crystal & space group & case & functional & DOS within ~0.4 eV of E_F [states/eV per atom] \\
\hline
ScHCl & R3̄m, no. 166 & neutral interstitial chlorine (Clᵢ), supercell of 24 atoms & vdW-DF3-opt2 & 0.335 \\
Zr₃V₂C₅ & R3̄m, no. 166 & neutral carbon vacancy (Vac_C) (next to 6 V), supercell of 40 atoms & r²SCAN+SOC & 0.310 \\